When F vacancy in SrCaMg2F8 (I-4) is calculated with HSE06 (remark: further charges may be stable; From another starting structure this defect rearranged the whole cell, so a lower form exists, its energies are upper limits, and its levels may be wrong), the ε(+/-) − E$_{v}$ is 7.66 eV and the E$_{c}$ − ε(+/-) is 1.49 eV.

When L12 Ru$_{3}$Nb is calculated with r²SCAN, the net magnetic moment μ is 0.00 μB/atom.

We ran HSE06 on monoclinic InKS (P2$_{1}$/m, monoclinic) (+3% isotropic strain within the (001) plane) and found that its computed VBM–CBM gap is 1.32 eV.

When a neutral vacant P site (6-fold site) in hexagonal Ru$_{6}$ZrP$_{4}$ (P$\bar{6}$m2, hexagonal) (33-site supercell, all Δμ = 0 relative to the elemental phases) is calculated with HSE06 (remark: doubtful: it includes the strain energy of another functional's geometry), the defect formation energy is 4.97 eV.

When LaSrS2F (P4/nmm, #129) is calculated with r²SCAN, the energy above the convex hull is 122 meV/atom, the cohesive energy of the solid is 5.44 eV atom⁻¹ and the mass per unit volume is 4.23 g/cm^3.

As measured, InF3 (R-3c) has a band gap of 8.2 eV. We ran GW (G0W0 from PBE) on rhombohedral InF$_{3}$ (R$\bar{3}$c, rhombohedral) and found that its computed VBM–CBM gap is 7.45 eV.

When aluminum arsenide (110) [F$\bar{4}$3m] grown on V$_{2}$MoO$_{8}$(010) [Cmm2] is calculated with r2SCAN+rVV10, the minimum interfacial distance is 1.79 Å.

When tetragonal GaCoAsO (P4/nmm, tetragonal) is calculated with r²SCAN, the density of states at the Fermi level is 0.32 per eV per atom.

We ran r2SCAN with HSE06 band edges on a Sr-for-K substitution in scheelite-type TcKO$_{4}$ (I4$_{1}$/a, tetragonal) (optimal growth conditions for forming the defect) (remark: further charges may be stable; Its formation energy is below zero at every Fermi level, so either the crystal takes up this defect in bulk, or a competing phase that would limit it isn't listed) and found that its ΔE$_{f}$(q = +1) with the Fermi energy at the VBM is -3.75 eV and its ΔE$_{f}$(q = 0) with the Fermi energy at the VBM is -0.44 eV.

When Cs2CaPuCl6 (Fm-3m) is calculated with r2SCAN+rVV10, the magnetisation μ$_{0M}$ is 0.21 T.

We ran r²SCAN on tetragonal Mg$_{2}$BC$_{2}$ (I4/mmm, tetragonal) and found that its average DOS within approximately ±0.4 eV of the Fermi level is 0.188 states/eV per atom, its Voigt–Reuss–Hill shear modulus is 49.32 GPa, its Young's modulus (Voigt–Reuss–Hill average) is 129.0 GPa, its highest Γ-point phonon frequency of the simulation cell is 1485 cm^-1, its Hill-averaged Poisson ratio is 0.308 and its isotropic aggregate V$_{P}$ is 8.568 km/s.

We ran r²SCAN on tetragonal Mg$_{3}$ScLa$_{4}$ (P4/mmm, tetragonal) and found that its bandwidth of hyperbolic dispersion is 0.00 eV and its mean ε2 over 800–2500 nm (interband only, no Drude term) is 38.

When orthorhombic Ag$_{3}$Zr$_{6}$TiHf$_{2}$ (Cmmm, orthorhombic) (+3% isotropic strain within the (001) plane) is calculated with SevenNet-l3i5 (machine-learned potential), the strain energy is 3.892 meV/atom and the half-trace of the in-plane stress tensor (compression negative) is 0.883 GPa.

We ran PET-OMat-S (machine-learned potential) on tetragonal MoHf$_{2}$Zr (P4/mmm, tetragonal) and found that its Voigt–Reuss–Hill shear modulus is 15.49 GPa, its Young's modulus (Voigt–Reuss–Hill average) is 44.16 GPa, its C11 is 168.4 GPa, its C12 is 78.20 GPa, its C13 is 73.89 GPa and its C33 is 120.1 GPa.

When MnP-type NiSi (calculated at 600 K) is calculated with r²SCAN, the cubic anharmonic force as a percentage of the harmonic force at classical thermal displacements is 24, the percent of heat-carrying phonon scattering due to four-phonon processes is 7 and the percentage of κ$_{lat}$ carried by phonon coherences is 4.

We ran WC on a neutral Al-on-Mg antisite in rhombohedral Al$_{2}$Mg$_{3}$Se$_{6}$ (R3, rhombohedral) (33-site supercell, all Δμ = 0 relative to the elemental phases) (remark: doubtful: it includes the strain energy of another functional's geometry) and found that its defect formation energy is 2.18 eV.

We ran r²SCAN on hexagonal RbGe$_{3}$TaO$_{9}$ (P$\bar{6}$c2, hexagonal) and found that its maximum polar-mode LO frequency ω$_{LO}$ is 928 cm^-1.

When p-type carriers in hexagonal CdLiBO$_{3}$ (P$\bar{6}$, hexagonal) is calculated with r2SCAN+SOC, the thermopower at 900 K for a doping level of 1e+18 cm⁻³ is 722 μV K⁻¹, the thermopower at 900 K for a doping level of 1e+19 cm⁻³ is 524 μV K⁻¹, the thermopower at 900 K for a doping level of 1e+20 cm⁻³ is 327 μV K⁻¹ and the thermopower at 900 K for a doping level of 1e+21 cm⁻³ is 140 μV K⁻¹.

When PtCoO$_{2}$(01$\bar{1}$2) [R$\bar{3}$m] grown on titanium cobalt antimonide (110) [F$\bar{4}$3m] is calculated with r2SCAN+rVV10 (remark: this method failed a lab check: work of separation), the work of separation is 2.46 J m⁻².

We ran r2SCAN+U on monoclinic Fe$_{2}$NaO$_{3}$ (P2$_{1}$/m, monoclinic) and found that its energy above the convex hull is 15 meV/atom and its mass per unit volume is 4.78 g/cm^3.

We ran r2SCAN+rVV10 on cobalt monoboride (210) [Pnma] grown on La$_{3}$TaO$_{7}$(100) [Cmcm] and found that its minimum interfacial distance is 1.95 Å and its interfacial dipole is 3.64 eV.

We ran r²SCAN on a H-for-O substitution in orthorhombic BiCuO$_{2}$ (Immm, orthorhombic) (1/16 substitution) and found that its unit-cell parameter a is 3.968 Å, its lattice constant b is 5.928 Å, its lattice parameter c is 11.13 Å, its ⟨d$_{NN}$⟩ at the dopant site is 1.499 Å and its per-atom volume change ΔV/V$_{0}$ is -0.714 %.

When rhombohedral GaNb$_{4}$C$_{2}$ (R$\bar{3}$m, rhombohedral) (+2% uniaxial deformation along [11$\bar{2}$0]) is calculated with PET-MAD-S 1.6 (machine-learned potential), the volume is 14.5 Å3/atom.

We ran r²SCAN on Ca2Al3Si3O13 (P21/m) and found that its average volume of calcium atoms by Bader partitioning is 11.9 Å^3, its average volume of aluminum atoms by Bader partitioning is 3.2 Å^3, its average volume of silicon atoms by Bader partitioning is 2.8 Å^3 and its average volume of oxygen atoms by Bader partitioning is 14.1 Å^3.